First-principles data

Crystal  Symmetry  System  Method  Result
triclinic La6RuBr10  #2  99Ru Mössbauer spectrum  r2SCAN+rVV10  isomer shift against Ru metal (Ru) 0.47 mm/s; quadrupole coupling (Ru) 2.62 mm/s; field gradient Vzz (Ru) 33.9 ×10²¹ V/m²; field gradient's asymmetry (Ru) 0.07
Ti2Co4Al3  P-3m1  -  r2SCAN  electrons per atom (filled shells, Ti 3d) 3.0; band centre from the Fermi level (filled shells, Ti 3d) -2.43 eV; electrons per atom (filled shells, Co 3d) 7.9; band centre from the Fermi level (filled shells, Co 3d) -2.45 eV; electrons per atom (filled shells, Al 3p) 2.6; band centre from the Fermi level (filled shells, Al 3p) -3.77 eV
monoclinic Ca6NiAg2  #14  -  r2SCAN  states at the Fermi level 0.54 per eV per atom
orthorhombic YCuZrS4  #74  -  HSE06  theoretical band gap 0.81 eV